First-principles data

formula & space group & system & method & result & lab value \\
\hline
intermetallic LaPt$_{12}$ & I4/mmm & - & DFT (r2SCAN) & net magnetic moment 0.0 μB/atom & - \\
CsAsN2 & Fd-3m & - & PET-OMat-S (machine-learned potential) & longitudinal speed of sound in a polycrystal 5.502 km/s; transverse speed of sound in a polycrystal 3.277 km/s; elastic Debye temperature 413.0 K & - \\
intermetallic ScNbRu$_4$ & F$\bar{4}$3m & - & DFT (r2SCAN) & density 9.537 g/cm³; mean distance to the nearest neighbour 2.698 Å; lattice constant a 7.228 Å; mean distance from the Ru site to its 6 nearest neighbours 2.555 Å & - \\
TaNb$_3$V$_4$O$_{20}$ (tantalum niobium vanadium oxide) & Pm & - & DFT (r2SCAN) & electron density of states mass 0.94 m_e; effective density of conduction states at 300 K 2.3e+19 per cm³; distance to the next conduction band 0.00 eV; hole mass 2.8 m_e; hole density of states mass 4.7 m_e; effective density of valence states at 300 K 2.5e+20 per cm³ & - \\
BiXeF9 & P-1 & - & r²SCAN+rVV10 & mean Bader charge (Bi) 3.00 e; mean Bader charge (Xe) 2.38 e; mean Bader charge (F) -0.60 e & - \\
Mg$_2$Ga$_2$S$_5$ (magnesium gallium sulfide) & P$\bar{3}$m1 & - & r²SCAN and r²SCAN+rVV10 & static dielectric constant 9 & - \\
intermetallic Sr$_2$HoPaBi$_4$ & P2/m & - & r²SCAN+rVV10 & distance to the next valence band 0.00 eV & - \\
P63/mmc AlTi4N3(0001) on F-43m InP(110) & - & - & r²SCAN+rVV10 & shortest distance across 2.36 Å; interface dipole 0.585 eV & - \\
BiHf17Sn6O48 & C2 & - & hybrid DFT (HSE06) & calculated band gap with spin-orbit coupling 1.90 eV & - \\
intermetallic NiCu & I4$_1$/amd & - & DFT (r2SCAN) & interband ε2 (3 eV) 10; interband ε2 (5 eV) 4.2 & - \\
Ruddlesden-Popper Sr2TiO4 & I4/mmm & O 1s core level, reference: IrO2, in space group 136 & DFT (r2SCAN) & binding energy from the valence band top 527.58 eV; binding energy shift -2.42 eV; initial state part of the shift -3.70 eV; screening part of the shift 1.29 eV & - \\
C15H26O3S & P1 & - & r²SCAN+rVV10 & gap slope with pressure 24.9 meV/GPa; calculated gap slope with log volume -0.29 eV; calculated least direct gap slope with log volume -0.18 eV; hydrostatic bulk modulus 11.5 GPa & - \\
Au4BrCl3 & Cmm2 & - & r²SCAN+rVV10 & electrons per atom (filled shells, Au 5d) 9.6; band centre from the valence band top (filled shells, Au 5d) -3.30 eV; electrons per atom (filled shells, Br 4p) 5.3; band centre from the valence band top (filled shells, Br 4p) -3.57 eV; electrons per atom (filled shells, Cl 3p) 5.4; band centre from the valence band top (filled shells, Cl 3p) -4.22 eV & - \\
GeAs2 & Pbam & electrons & HSE06 + SOC & Seebeck coefficient at 300 K (doping 1e+18 per cm³) -374 μV/K; Seebeck coefficient at 300 K (doping 1e+19 per cm³) -201 μV/K; Seebeck coefficient at 300 K (doping 1e+20 per cm³) -103 μV/K; Seebeck coefficient at 300 K (doping 1e+21 per cm³) -41 μV/K & - \\
Ba2SrAg & Pnma & (100) surface, 8.5 Å film & hybrid DFT (HSE06) & work function 2.2 eV & - \\
RhPt & P4/mmm & - & DFT (r2SCAN) & permittivity at 633 nm (ε1) -29; permittivity at 633 nm (ε2) 26 & - \\
InAl2PAs2 & I-4m2 & - & DFT (PBEsol) & lowest optical phonon at the zone centre (negative if imaginary) 62.18 cm⁻¹ & - \\
Bi$_{2}$Ni$_{2}$Nd (102) surface & #129 & NM calculation & DFT (r2SCAN) & surface energy 0.9 J/m2 & - \\
MgNiB$_4$ (magnesium nickel boride) & Pbam & - & DFT (r2SCAN) & field gradient Vzz (Mg) 0.38 ×10²¹ V/m²; field gradient's asymmetry (Mg) 0.69; quadrupole coupling size (Mg) 1.85 MHz; highest NQR line (Mg) 0.515 MHz; field gradient Vzz (Ni) 4.88 ×10²¹ V/m²; field gradient's asymmetry (Ni) 0.53 & - \\
Y$_3$Co$_{11}$B$_4$ (yttrium cobalt boride) & P6/mmm & - & DFT (r2SCAN) & magnetisation 0.57 T & saturation moment per atom 0.24 μB (Ce3Co11B4 type, 4.2 K, mean moment per Co atom) \\
BaLa2Ti3O10 & Cmcm & - & DFT (r2SCAN) & distance to the next valence band 0.00 eV & - \\
Li$_2$HgInF$_8$ (lithium mercury indium fluoride) & I$\bar{4}$m2 & - & DFT (r2SCAN) & hole mass (in the ab plane) 2.8 m_e; hole mass (along c) 49 m_e & - \\
Nb$_5$Se$_4$ (100)/CaF$_2$ (111) junction & - & - & r²SCAN+rVV10 & shortest distance across 2.13 Å; interface dipole 1.38 eV & - \\
CaAlB$_3$O$_7$ & Cmme & 600 K & DFT (r2SCAN) & median free path (heat carriers) 4.0 nm; median speed (heat carriers) 4.5 km/s; median lifetime (heat carriers) 1.1 ps & - \\
intermetallic SrCaMg$_4$Pt$_2$ & Amm2 & - & DFT (r2SCAN) & shear modulus 22.8 GPa; Young's modulus 59.0 GPa; Poisson ratio 0.29; density 5.37 g/cm³; hydrostatic bulk modulus 46.5 GPa; universal anisotropy index 0.29 & - \\
hilgardite-type Ba$_2$B$_5$O$_9$Cl & - & - & r²SCAN shifted to the HSE06 gap & refractive index at long wavelengths 1.64; electronic permittivity 2.70; refractive index at 589 nm 1.66; birefringence at long wavelengths 0.007; birefringence at 589 nm 0.007; Abbe number 72 & - \\
CaRuB$_4$ (calcium ruthenium boride) & Cmmm & - & DFT (r2SCAN) & elastic constant (C44) 173 GPa; elastic constant (C55) 181 GPa; elastic constant (C66) 182 GPa & - \\
Li2Nb4O11 & C2/m & (010) surface, ending in Li2Nb4O11 over Li2Nb4O11, from the bulk band edges & hybrid DFT (HSE06) & surface electron affinity 3.8 eV & - \\
PrBe13 & Fm-3c & - & DFT (r2SCAN) & mean Bader charge (Pr) 1.37 e; mean Bader charge (Be) -0.11 e & - \\
Al$_2$MoO$_6$ (aluminum molybdenum oxide) & P2$_1$/c & - & DFT (r2SCAN) & density 4.38 g/cm³; energy above competing phases 67 meV/atom; cohesive energy 6.03 eV/atom & - \\
SnO (tin oxide) & Pca2$_1$ & - & r²SCAN+rVV10 & field gradient Vzz (Sn) -26.4 ×10²¹ V/m²; field gradient's asymmetry (Sn) 0.24; field gradient Vzz (O) -7.20 ×10²¹ V/m²; field gradient's asymmetry (O) 0.22; quadrupole coupling size (O) 4.46 MHz; highest NQR line (O) 1.33 MHz & - \\
intermetallic Hf$_2$Co & C2/m & - & DFT (r2SCAN) & plasma frequency 3.11 eV; rms Fermi velocity 3.08 ×10⁵ m/s; resistivity times mean free path 16.3 ×10⁻¹⁶ Ω m²; lowest plasma frequency 2.30 eV; highest plasma frequency 4.11 eV; resistivity times mean free path along best axis 9.88 ×10⁻¹⁶ Ω m² & - \\